rock salt InN (Fm-3m) was studied in DFT (PBEsol), where its cell volume V equals 100.6 Å³ and its number of formula units Z equals 4.

RbNa5As2 (Immm) was studied in HSEsol, where its cell volume V equals 501.1 Å³ and its number of formula units Z equals 2.

Within rev-vdW-DF2, PdSn4 (Ccce) is found to have a cell volume V of 486.6 Å³ and a number of atoms in the cell of 20.

Within r2SCAN meta-GGA, Ni5Te4 (I4/m) is found to have a cell volume V of 327.6 Å³ and a number of formula units Z of 2.

KHf3Bi5 (R3m) was studied in r²SCAN+rVV10, where its cell volume V (hexagonal axes) equals 916.4 Å³, its number of atoms in the cell equals 27 and its volume per atom equals 33.94 Å³.

Within r²SCAN+rVV10, Ru4RhNi (P3m1) is found to have a cell volume V (Z = 1) of 78.07 Å³.

Within DFT (PBEsol), KLaZr2O6 (Amm2) is found to have a cell volume V (20 atoms) of 280.7 Å³.

YZnGaO4 (P-1) was studied in r2SCAN meta-GGA, where its cell volume V equals 516.2 Å³ and its number of atoms in the cell equals 42.

Within r2SCAN meta-GGA, Ba3Au2Zn3 (Cmcm) is found to have a cell volume V (Z = 4) of 957.4 Å³.

Cs2HgSnTe4 (I-42m) was studied in DFT-LDA, where its cell volume V equals 572.9 Å³ and its number of formula units Z equals 2.

VMoPt2 (P4/mmm) was studied in r2SCAN meta-GGA, where its cell volume V equals 58.80 Å³ and its number of formula units Z equals 1.

Within r2SCAN meta-GGA, Y3O4Br (Cmcm) is found to have a cell volume V of 505.9 Å³ and a number of atoms in the cell of 32.